L12 ScAl3 (Pm-3m) by PBE0 -> stiffness matrix element C33 203 GPa, stiffness matrix element C44 80.1 GPa, stiffness matrix element C66 80.1 GPa
Sc₃Au₂Ga₄ (C2/m, no. 12), (001) face, slab thickness = 7.3 Å by DFT-r2SCAN -> nearest-neighbor distance averaged over all atoms 2.674 Å, slab thickness d between the centres of the outermost atoms 5.556 Å, minimum interatomic distance 2.576 Å
K₂PtS₂(011) [Immm] covered by CuAl(112̄) [C2/m] by r2SCAN+rVV10 with HSE06 band edges (remark: this method failed a lab check: a barrier's change between two metals on one substrate) -> barrier height ΦBn 0.70 eV, barrier height ΦBp 1.70 eV
Li4Co5SnO12 (C2/m) by r2SCAN+U -> E above hull 59 meV atom⁻¹, crystallographic density Dx 5.15 g/cm^3, ΔEf with SOC -1.583 eV atom⁻¹
Nb₂CN (Cmc2₁, no. 36), neutral Nb vacancy defect (Vac_Nb), 32-atom supercell, elemental reference states by DFT (LDA) (remark: doubtful: it includes the strain energy of another functional's geometry) -> E_f 5.03 eV
Ni₂AgZn₃ (P4/mmm, no. 123) by DFT-r2SCAN -> 3d-projected local density of states at the Fermi level per eV per nickel atom 0.46, 4d-projected local density of states at the Fermi level per eV per silver atom 0.044, 3d-projected local density of states at the Fermi level per eV per zinc atom 0.007
CH₃Cl₃Sn (Pnma, no. 62) by vdW-DF-cx -> effective mass of electrons 0.91 m0
Ga2O(PO4) (P-1), at 300 K by DFT-r2SCAN -> cutoff frequency for 50% of the phonon heat transport in 100 nm grains 111 cm-1, cutoff frequency for 90% of the phonon heat transport in 100 nm grains 373 cm-1
GaAl₂N₂P (P3m1, no. 156), -0.75% [112̄0] uniaxial strain by DFT-HSE06 -> DOS near EF (about ±0.2 eV) 0.038 states/eV per atom
(NH4)2S2O8 (P21/c) by r2SCAN+rVV10 -> average phonon frequency of the N atoms 634 cm-1, average phonon frequency of the H atoms 1740 cm-1, average phonon frequency of the S atoms 662 cm-1, average phonon frequency of the O atoms 494 cm-1
EuCu₂Ge₂ (I4/mmm, no. 139) by DFT-r2SCAN -> zz component of the Eu electric-field-gradient tensor in its principal axis system 2.54 ×10²¹ V/m², ηQ(Eu) 0.22, Eu quadrupolar coupling constant CQ (absolute value) 55.4 MHz, max. NQR freq. (Eu) 16.5 MHz, zz component of the Cu electric-field-gradient tensor in its principal axis system -0.51 ×10²¹ V/m², ηQ(Cu) 0.03
LiCaLaS₃ (Pnma, no. 62) by r2SCAN shifted to the HSE06 gap -> long-wavelength index of refraction 2.34, ε∞ 5.46, n at 589 nm 2.46, long-wavelength birefringence 0.045, Δn at 589 nm 0.066, Vd 13
MgLaScPt2 (F222) by DFT-r2SCAN -> DOS near EF (about ±0.4 eV) 0.696 states/eV per atom
Ho(OH)₂Cl (P2₁/m, no. 11) by r2SCAN and r2SCAN+rVV10 -> ε∞ 3.34, ε0 − ε∞ 6.16, n 1.83, birefringence 0.064, sub-gap reflectivity R 0.085, high-frequency polarizability α∞ 7.17 Å³ per formula unit
RaBeCl4 (Pnna) by r2SCAN+rVV10 -> E above hull 0.0 meV atom⁻¹, energy of cohesion 4.15 eV atom⁻¹, crystallographic density Dx 3.82 g/cm^3, ΔEf with SOC -2.343 eV atom⁻¹
Sr2Pt5Cu5 (Pmmm) by DFT-r2SCAN -> elastic stiffness C44 58.7 GPa, elastic stiffness C55 57.1 GPa, elastic stiffness C66 61.7 GPa
ScInTe2 (R-3m) by Boltzmann equation in r2SCAN (remark: without scattering by electrons) -> κL,max/κL,min at 300 K (r2SCAN, BTE) 1.81, lowest principal lattice thermal conductivity at 300 K from the phonon Boltzmann equation with r2SCAN force constants 0.63 W/(m K), r²SCAN-calculated mean κph at 300 K 0.966 W/(m K)
MgAgAs-type TiPtGe, Ti vacancy defect (Vac_Ti) by r2SCAN with HSE06 band edges -> number of unpaired electrons in the -4 charge state 0.00
Tb₃ReO₇ (Amm2, no. 38) by DFT-r2SCAN -> vibrational Helmholtz energy A_vib at 50 K 60 meV atom⁻¹, vibrational Helmholtz energy A_vib at 100 K 58 meV atom⁻¹, vibrational Helmholtz energy A_vib at 200 K 47 meV atom⁻¹, vibrational Helmholtz energy A_vib at 298 K 28 meV atom⁻¹, vibrational Helmholtz energy A_vib at 600 K -68 meV atom⁻¹, vibrational Helmholtz energy A_vib at 1000 K -252 meV atom⁻¹
MgTi₃₆InSi₁₆N₁₈ (Amm2, no. 38) by DFT-r2SCAN -> crystallographic density Dx 4.76 g/cm^3, energy above the lowest-energy combination of other phases 81 meV atom⁻¹, energy of cohesion 5.92 eV atom⁻¹, density of states at the Fermi level 0.34 per eV per atom
C₁₇H₁₅CdNO₆ (C2/c, no. 15), H vacancy defect (Vac_H), 8f lattice site located at 0.14, 0.41, 0.91 by DFT-HSE06 -> (+/0) charge transition level above the VBM 1.66 eV, (+/0) charge transition level below the CBM 2.62 eV
CsKZnCl₄ (P2₁/m, no. 11) by r2SCAN+rVV10 -> electron DOS mass mde 0.43 m0, effective density of states in the conduction band at 300 K 7.2e+18 per cm³, energy separation to the next conduction band 1.03 eV, mh* 1.5 m0, valence band DOS mass 2.8 m0, effective density of states in the valence band at 300 K 1.2e+20 per cm³
PbCd₂STe₂ (P3m1, no. 156) by DFT-r2SCAN -> minimum optical phonon frequency ω_min at the Γ point (imaginary modes negative) 29.44 cm-1, mean electronic dielectric constant ε∞ 7.708, zero-frequency electronic refractive index (directional average) 2.776
MgMnSi4O10 (P4/ncc) by r2SCAN+U -> Mn quadrupolar coupling constant CQ (absolute value) 124 MHz, max. NQR freq. (Mn) 37.3 MHz, zz component of the Si electric-field-gradient tensor in its principal axis system -2.97 ×10²¹ V/m², ηQ(Si) 0.33